CsRbBrI (I4/mmm) | PBE+D4 | unit-cell volume: 682.5 Å³ | number of atoms in the cell: 16
Mg₂InB₂ (R3̄m) | r2SCAN+rVV10 | unit-cell volume (hexagonal axes): 215.4 Å³ | number of formula units Z: 3
Ca₂ThZrSb₂ (P4̄m2) | r²SCAN | unit-cell volume (6 atoms): 177.1 Å³ | volume per atom: 29.51 Å³
LuSI (R3̄m) | rev-vdW-DF2 | unit-cell volume (hexagonal axes, 18 atoms): 533.9 Å³